DFT results

HfZrN₂O (I4mm) / RPA@r2SCAN / ΔE_f -2.22 eV/atom
Ga₆AsP₃Sb₂ (P1) / HSE06 hybrid DFT / calculated band gap 1.32 eV
RbCaAs (P4/nmm) / r2SCAN+rVV10 / magnetization M 0.00 μ_B/atom
TiNb5C5 (Cm), spin-orbit: if heavy / r2SCAN with the coupling to phonons / Sommerfeld constant from r2SCAN with any spin-orbit coupling correction included 11.41 mJ/(mol K²)
Y2Sc2Sn2N (I4/mmm) / r2SCAN meta-GGA (remark: metallic, and in good metals electrons carry most of the heat) / electronic thermal conductivity κ_e at room temperature estimated using the Wiedemann-Franz law 7.6 W/mK / bulk/shear modulus ratio 1.59 / P-wave velocity V_P 5.36 km/s / S-wave velocity V_S 3.13 km/s / average acoustic velocity 3.47 km/s / Debye temperature 367 K / minimal lattice thermal conductivity (k_min) 0.82 W/mK
CaAu₃ (Pmmn) / r2SCAN meta-GGA / mean imaginary part of the interband dielectric function from 800 to 2500 nm 28
Mg (0001)/PdCoO₂ (0001) stack, fit 4 / r2SCAN+rVV10 / work of separation per unit area 4.72 J/m^2 / minimum interfacial distance 1.93 angstrom / work function difference (Mg minus PdCoO₂) -4.02 eV
CaMnRuGe₂ (I4̄m2) / r2SCAN meta-GGA / C11 153 GPa / C12 73.3 GPa / C13 65.1 GPa / C33 152 GPa / C44 62.4 GPa / C66 65.3 GPa